At the r²SCAN+rVV10 level, Mo3PN4 (P-42c) shows a volume of the unit cell of 177.4 Å³ and a number of atoms in the cell of 16. At the DFT-r2SCAN level, Cs2PbZn2Te4 (C2/m) shows a volume of the unit cell of 668.3 Å³ and a number of atoms in the cell of 18. At the DFT-r2SCAN level, Pd2MnSn (Fm-3m) shows a volume of the unit cell (16 atoms) of 260.8 Å³ and a volume per atom of 16.30 Å³. According to DFT-r2SCAN, WZr4TiN6 (P4mm) has a volume of the unit cell (Z = 1) of 136.1 Å³ and a volume per atom of 11.34 Å³. According to DFT-r2SCAN, gamma-SrRh2As2 has a volume of the unit cell of 199.4 Å³ and a number of formula units Z of 2. At the DFT-HSE06 level, TaTi5C3 (P31m) shows a volume of the unit cell of 118.2 Å³ and a number of atoms in the cell of 9. At the DFT-PBEsol level, Mg3Ta3Pd4 (P4/mmm) shows a volume of the unit cell of 161.6 Å³, a number of formula units Z of 1 and a volume per atom of 16.16 Å³. At the r²SCAN+rVV10 level, C18H36B20Cu2 (P-1) shows a volume of the unit cell of 677.9 Å³, a number of atoms in the cell of 76 and a volume per atom of 8.920 Å³. At the BEEF-vdW level, PdAg (Fd-3m) shows a volume of the unit cell (32 atoms) of 543.1 Å³ and a volume per atom of 16.97 Å³. According to PET-OMAD-S (machine-learned potential), TaNbW2 (Fm-3m) has a volume of the unit cell (16 atoms) of 264.5 Å³. At the DFT-HSE06 level, Zr2N (Pnnm) shows a volume of the unit cell (6 atoms) of 95.58 Å³. According to PBE+D3(BJ), Al6As2PSb3 (P31m) has a volume of the unit cell (12 atoms) of 308.8 Å³. According to DFT-PBEsol, CdS (P42/mnm) has a volume of the unit cell of 207.9 Å³, a number of atoms in the cell of 8 and a volume per atom of 25.98 Å³. According to DFT-HSE06, Ti2TaC (P63/mmc) has a volume of the unit cell (Z = 2) of 113.4 Å³. At the DFT (LDA) level, AsS (C2/c) shows a volume of the unit cell of 692.7 Å³ and a number of atoms in the cell of 32. At the DFT-PBE level, V9Au2Al (Pmmm) shows a volume of the unit cell of 341.8 Å³ and a number of atoms in the cell of 24. According to PET-OMat-S (machine-learned potential), La2MnIr2 (C2/m) has a volume of the unit cell of 222.0 Å³, a number of formula units Z of 2 and a volume per atom of 22.20 Å³. At the r²SCAN+rVV10 level, Sc2MnNi2Sn (P-3m1) shows a volume of the unit cell (6 atoms) of 97.26 Å³. At the r²SCAN+rVV10 level, Li2Pd2Si (Fddd) shows a volume of the unit cell of 526.4 Å³, a number of formula units Z of 8 and a volume per atom of 13.16 Å³. According to r²SCANh, Li2FeF4 (P4/mmm) has a volume of the unit cell (7 atoms) of 116.6 Å³. According to DFT (LDA), Ta2O5 (Pmmn) has a volume of the unit cell (Z = 2) of 188.9 Å³ and a volume per atom of 13.49 Å³. According to DFT-r2SCAN, V3Se4 (C2/m) has a volume of the unit cell of 271.5 Å³ and a number of atoms in the cell of 14. According to DFT-r2SCAN, γ2-Mn5Al8 has a volume of the unit cell (hexagonal axes) of 1113 Å³ and a number of formula units Z of 6. According to DFT-PBEsol, BaSrZn2SiGa (P3m1) has a volume of the unit cell of 151.7 Å³, a number of atoms in the cell of 6 and a volume per atom of 25.28 Å³.